1. K2HoIO6 (Fm-3m): DFT (PBE) (remark: 4f moments left out) net magnetic moment per f.u. 0.00 μB
2. KCo3Ru4O12 (Im-3): DFT (r2SCAN) total magnetic moment 0.00 μB per formula unit
3. V6Rh5Ir (C2/m): DFT (r2SCAN) net magnetic moment 1.63 μB/formula unit
4. Rb2NaMnF6 (I4/mmm): r2SCAN+U magnetic moment 4.0 μB per formula unit